First-principles data

We ran r2SCAN on B2 Nb1 O6 Tl1 [No. 33] and found that its depth of the electron polaron state below the conduction band minimum is 1.77 eV and its stabilization energy due to electron self-trapping is 0.67 eV. When Ca2Hf7O16 [R-3] is calculated with r2SCAN, the depth of the electron polaron state below the conduction band minimum is 2.28 eV, the stabilization energy due to electron self-trapping is 1.07 eV and the energy level below the CBM of an electron self-trapped on Hf is 2.28 eV. When BaTi2O5 [C2] is calculated with r2SCAN, the depth of the electron polaron state below the conduction band minimum is 0.89 eV, the stabilization energy due to electron self-trapping is 0.25 eV and the energy level below the CBM of an electron self-trapped on Ti is 0.89 eV. We ran r2SCAN on lithium hexafluorogermanate [No. 136] and found that its depth of the electron polaron state below the conduction band minimum is 4.27 eV, its stabilization energy due to electron self-trapping is 1.80 eV and its energy gain from electron self-localization on a metal or metalloid atom is 1.80 eV. When YBi3O6 [R-3] is calculated with r2SCAN, the depth of the electron polaron state below the conduction band minimum is 2.11 eV, the stabilization energy due to electron self-trapping is 0.74 eV and the energy level below the CBM of an electron self-trapped on Bi is 2.11 eV.